Calculated properties

Crystal; Case; Theory; Seebeck coefficient with 10¹⁹ electrons per cm³ at 300 K by AMSET [μV/K]; Peak power factor with electrons at 300 K by AMSET [μW/(cm K²)]; Peak power factor with electrons at 300 K by AMSET along the best axis [μW/(cm K²)]; Ratio of the best axis's peak power factor with electrons at 300 K by AMSET to the worst axis's at that doping; Peak figure of merit with electrons at 300 K for an assumed lattice
omeiite (OsAs2); temperature: 300, bands: hse06, carriers: electrons, doping: 19; AMSET without the carriers' screening of phonons (r2SCAN's bands fitted to HSE06's, with spin-orbit coupling); -307; 16.4; 20.7; 1.8; 0.35